Simulation summary

DFT-r2SCAN predicts that calcium ruthenium oxide (Ca$_3$RuO$_6$) [P2$_1$/c] has a ruthenium site moment of 1.11 Bohr magnetons.
DFT-r2SCAN predicts that LaZrCu$_2$ intermetallic [P4/mmm] has a lanthanum site moment of 0.19 Bohr magnetons, a zirconium site moment of 0.21 Bohr magnetons and a copper site moment of 0.05 Bohr magnetons.
r2SCAN+rVV10 predicts that neptunium plutonium bromide (NpPuBr$_5$) [P2$_1$/m] has a neptunium site moment of 3.91 Bohr magnetons and a plutonium site moment of 5.24 Bohr magnetons.
r2SCAN+rVV10 gives HIPaSe [R3m] a protactinium site moment of 0.75 Bohr magnetons and a selenium site moment of -0.03 Bohr magnetons.
r2SCAN+rVV10 gives scandium plutonium bromide (ScPu$_2$Br$_6$) [C2/m] a scandium site moment of 0.48 Bohr magnetons and a plutonium site moment of 5.32 Bohr magnetons.
DFT-r2SCAN predicts that BaMgRhIn$_2$ intermetallic [P4/mmm] has a barium site moment of 0.12 Bohr magnetons and a rhodium site moment of 0.19 Bohr magnetons.
r2SCAN+rVV10 predicts that strontium phosphide (Sr$_4$P) [Pm$\bar{3}$m] has a phosphorus site moment of 0.05 Bohr magnetons.
DFT-r2SCAN gives AgO$_8$P$_2$Pd$_2$ [Fddd] a silver site moment of 0.31 Bohr magnetons and a palladium site moment of 0.16 Bohr magnetons.
r2SCAN+rVV10 gives Nb2VTe2Se4 [P3m1] a vanadium site moment of -1.17 Bohr magnetons.
DFT-r2SCAN predicts that K3NpV2S6 [C2/m] has a neptunium site moment of 3.13 Bohr magnetons and a vanadium site moment of 2.09 Bohr magnetons.
DFT-r2SCAN gives TlNiPuS3 [Cmcm] a nickel site moment of -1.02 Bohr magnetons and a plutonium site moment of 4.24 Bohr magnetons.
DFT-r2SCAN gives As$_2$K$_2$O$_6$Pu [C2/m] a plutonium site moment of 3.55 Bohr magnetons.
DFT-r2SCAN gives FeCu$_5$Ga$_2$ intermetallic [P4/mmm] an iron site moment of 2.74 Bohr magnetons.
r2SCAN+rVV10 gives thallium plutonium vanadium selenide (Tl$_3$Pu$_2$VSe$_6$) [C2/m] a plutonium site moment of 4.68 Bohr magnetons and a vanadium site moment of 2.29 Bohr magnetons.
DFT-r2SCAN predicts that scandium manganese iron carbide (ScMnFe$_2$C) [P4/mmm] has a scandium site moment of -0.57 Bohr magnetons, a manganese site moment of 2.88 Bohr magnetons, an iron site moment of 2.50 Bohr magnetons and a carbon site moment of -0.11 Bohr magnetons.
r2SCAN+rVV10 predicts that thallium zinc plutonium telluride (TlZnPuTe$_3$) [Cmcm] has a plutonium site moment of 4.97 Bohr magnetons.